First-principles data

SrCaP2 in P-62m, Ge on P's site, site 2e at 0 0 0.19; r2SCAN+rVV10 with HSE06 band edges; unpaired-spin count for q = +1 2; unpaired-spin count for q = 0 1; unpaired-spin count for q = -1 0.00
Ag2SrSnCl6 in #146; rev-vdW-DF2; formation energy from the elements -1.3 eV atom⁻¹